{"compound": "PdGaS3", "space_group": "P4_2/m, No. 84", "method": "r2SCAN+rVV10", "conventional cell volume (Z = 8) [Å³]": 916.4}
{"compound": "Bi4Se3Te3", "space_group": "Pm, No. 6", "method": "PBE+D3(BJ)", "conventional cell volume [Å³]": 610.8, "number of atoms in the cell": 20, "volume per atom [Å³]": 30.54}
{"compound": "Ti4CN3", "space_group": "P-3m1, No. 164", "method": "r²SCAN", "conventional cell volume [Å³]": 77.33, "number of atoms in the cell": 8}
{"compound": "CeNiAlSi3", "space_group": "Cmcm, No. 63", "method": "r²SCAN", "conventional cell volume (24 atoms) [Å³]": 394.9}
{"compound": "Si2C3", "space_group": "Cm, No. 8", "method": "MACE-MPA-0 (machine-learned potential)", "conventional cell volume [Å³]": 196.7, "number of atoms in the cell": 20}
{"compound": "KV4O2F5", "space_group": "Pmm2, No. 25", "method": "r2SCAN+U", "conventional cell volume [Å³]": 148.1, "number of formula units Z": 1, "volume per atom [Å³]": 12.34}
{"compound": "Pt8Si3", "space_group": "I4/mmm, No. 139", "method": "r²SCAN", "conventional cell volume (22 atoms) [Å³]": 349.1}
{"compound": "TaTiN", "space_group": "P4/nmm, No. 129", "method": "GGA-PBE", "conventional cell volume [Å³]": 76.49, "number of formula units Z": 2, "volume per atom [Å³]": 12.75}
{"compound": "LaInMgTeSe2", "space_group": "Pm, No. 6", "method": "PET-OMAD-S (machine-learned potential)", "conventional cell volume (12 atoms) [Å³]": 380.1}
{"compound": "YAuGe", "space_group": "P6_3mc, No. 186", "method": "PBE+D3", "conventional cell volume (Z = 2) [Å³]": 122.5, "volume per atom [Å³]": 20.41}
{"compound": "RbSnH", "space_group": "Ama2, No. 40", "method": "GGA-PBEsol", "conventional cell volume (Z = 4) [Å³]": 353.5}
{"compound": "FeCo2B4", "space_group": "Immm, No. 71", "method": "HSE", "remark": "doubtful", "conventional cell volume [Å³]": 108.1, "number of atoms in the cell": 14, "volume per atom [Å³]": 7.720}
{"compound": "Ti2CN", "space_group": "P4/mmm, No. 123", "method": "GGA-PBE", "conventional cell volume [Å³]": 39.52, "number of formula units Z": 1}
{"compound": "InAl2GaP3Sb", "space_group": "Imm2, No. 44", "method": "r²SCAN", "conventional cell volume [Å³]": 759.7, "number of atoms in the cell": 32, "volume per atom [Å³]": 23.74}
{"compound": "ZrSi2-type TiGe2", "method": "r²SCAN", "conventional cell volume [Å³]": 192.9, "number of formula units Z": 4}
{"compound": "PbGe", "space_group": "F-43m", "method": "GGA-PBE", "conventional cell volume [Å³]": 268.5, "number of atoms in the cell": 8}
{"compound": "SrHOCl", "space_group": "C2/m, No. 12", "method": "r²SCAN", "conventional cell volume [Å³]": 299.3, "number of formula units Z": 4}
{"compound": "BaMn3FeF11", "space_group": "P6_3, No. 173", "method": "PBE0", "conventional cell volume [Å³]": 455.4, "number of atoms in the cell": 32}
{"compound": "Cs2RbKCd4Sb4", "space_group": "C2/m, No. 12", "method": "GGA-PBEsol", "conventional cell volume (24 atoms) [Å³]": 891.0}
{"compound": "Ra2CuWO6", "space_group": "I4/mmm, No. 139", "method": "r2SCAN+U", "conventional cell volume [Å³]": 284.2, "number of atoms in the cell": 20, "volume per atom [Å³]": 14.21}
{"compound": "Cu3RuO4", "space_group": "C2/m, No. 12", "method": "r²SCAN", "conventional cell volume (Z = 2) [Å³]": 188.6}
{"compound": "CaFeN2", "space_group": "I-42d, No. 122", "method": "r²SCAN", "conventional cell volume [Å³]": 197.9, "number of atoms in the cell": 16}
{"compound": "TiAg8", "space_group": "I4/mmm, No. 139", "method": "HSE12", "remark": "doubtful", "conventional cell volume [Å³]": 321.2, "number of formula units Z": 2, "volume per atom [Å³]": 17.84}
{"compound": "LiPdSn2", "space_group": "Fm-3m, No. 225", "method": "r2SCAN+rVV10", "conventional cell volume (16 atoms) [Å³]": 300.2}
{"compound": "Mo3Sb2O12", "space_group": "Pbcn", "method": "r²SCAN", "conventional cell volume (Z = 4) [Å³]": 1211}
{"compound": "Ba2Ca3Rh2", "space_group": "C2/m, No. 12", "method": "r²SCAN", "conventional cell volume [Å³]": 457.9, "number of formula units Z": 2}
{"compound": "Hf2AlN", "space_group": "C2/m, No. 12", "method": "HSE", "conventional cell volume [Å³]": 125.8, "number of atoms in the cell": 8}
{"compound": "Y3Ni4Cu2", "space_group": "C2/m, No. 12", "method": "r²SCAN", "conventional cell volume [Å³]": 304.6, "number of formula units Z": 2}
{"compound": "MoAlCu4", "space_group": "C2, No. 5", "method": "GGA-PBEsol", "conventional cell volume (Z = 2) [Å³]": 152.1, "volume per atom [Å³]": 12.67}
{"compound": "Li3SnC2", "space_group": "Imm2, No. 44", "method": "PET-MAD-S 1.6 (machine-learned potential)", "conventional cell volume (Z = 4) [Å³]": 408.1}
{"compound": "LuCuOTe", "space_group": "P4/nmm, No. 129", "method": "LDA+U", "conventional cell volume [Å³]": 135.6, "number of atoms in the cell": 8}
{"compound": "PbS", "space_group": "P6_3mc, No. 186", "method": "GGA-PBEsol", "conventional cell volume [Å³]": 104.8, "number of formula units Z": 2}